| formula | space group | theory | cell volume V [Å³] | number of atoms in the cell | volume per atom [Å³] |
|---|---|---|---|---|---|
| Pb4CdTe2Se3 | Cm, No. 8 | PET-MAD-S 1.6 (machine-learned potential) | 621.0 | 20 | 31.05 |